When orthorhombic LaTiO3 in Pnma is calculated with r²SCAN, the unit-cell volume (20 atoms) is 248.8 Å³. We ran r²SCAN on NaBa2ReO6 in I4/m and found that its unit-cell volume is 286.4 Å³, its number of formula units Z is 2 and its volume per atom is 14.32 Å³. When AgAl2Se4 in P-42m is calculated with r²SCAN, the unit-cell volume is 177.9 Å³ and the number of atoms in the cell is 7. When BaTiSO2 in P4/mmm is calculated with BLYP, the unit-cell volume is 86.08 Å³ and the number of formula units Z is 1. When PbSn in R-3m is calculated with DFT-LDA, the unit-cell volume (hexagonal axes) is 163.9 Å³ and the number of atoms in the cell is 6. When Au2InAg2Sb in P-4m2 is calculated with r²SCAN, the unit-cell volume (Z = 1) is 134.7 Å³. When Sc2Hf2ZrCoNi4Sn5 in C2 is calculated with r²SCAN, the unit-cell volume (30 atoms) is 574.2 Å³. We ran r²SCAN on Ir3ZnGa2 in P4/mmm and found that its unit-cell volume (Z = 1) is 82.20 Å³ and its volume per atom is 13.70 Å³. When Hg3Zn2Se2Te3 in Imm2 is calculated with GGA-PBEsol, the unit-cell volume (20 atoms) is 587.6 Å³. When La12TiCo6 in Cm is calculated with r²SCAN, the unit-cell volume (Z = 2) is 1048 Å³ and the volume per atom is 27.58 Å³. We ran HSE on K4AuCl3 in Pm-3m and found that its unit-cell volume is 272.0 Å³ and its number of formula units Z is 1. When SrI2 in Pnma is calculated with r²SCAN, the unit-cell volume (12 atoms) is 475.7 Å³. We ran r2SCAN+D3(BJ) on LaY3O4Br2I2 in I4mm and found that its unit-cell volume (Z = 2) is 540.9 Å³. When In2Ga2S3Te in P3m1 is calculated with rVV10, the unit-cell volume (8 atoms) is 217.8 Å³ and the volume per atom is 27.23 Å³. When Cu4Hg2SiGeS8 in Pm is calculated with GGA-PBEsol, the unit-cell volume is 305.6 Å³ and the number of atoms in the cell is 16. We ran GGA-PBEsol on BaPdInAl in R3m and found that its unit-cell volume (hexagonal axes) is 315.3 Å³ and its number of formula units Z is 3.